Simulation summary

Q: What does r2SCAN give for CaCu2O4 (space group Pmna)?
A: The size of the Cu NMR quadrupolar coupling C$_{Q}$ is 50.7 MHz and the position of the highest-frequency peak in the copper NQR spectrum is 25.3 MHz.